## Mg2Cd3Se5 (space group I-4m2), interstitial Cd
r²SCAN+rVV10 with HSE06 band edges results
remark: further charges may be stable
double donor level (+2/+1) below E<sub>c</sub>: 0.17 eV
donor level (+1/0) above E<sub>v</sub>: 2.22 eV
donor level (+1/0) below E<sub>c</sub>: 0.04 eV

## monoclinic As2 Se2 Te1 (space group C2/m), germanium replacing arsenic (Ge<sub>As</sub>), Wyckoff position 4i (0.3, 0, 0.86)
DD-RSH-CAM results
remark: The perfect crystal gains by a distortion that a defect or a carrier set off in another calculation, so it is probably unstable at 0 K, and these numbers are for the undistorted form
donor level (+1/0) below E<sub>c</sub>: 0.52 eV
acceptor level (0/-1) below E<sub>c</sub>: 0.49 eV

## orthorhombic I1 La1 O9 V2 (space group Pbcm), vanadium on the lanthanum site
DD-RSH-CAM results
donor level (+1/0) below E<sub>c</sub>: 3.42 eV
acceptor level (0/-1) above E<sub>v</sub>: 2.49 eV
acceptor level (0/-1) below E<sub>c</sub>: 2.81 eV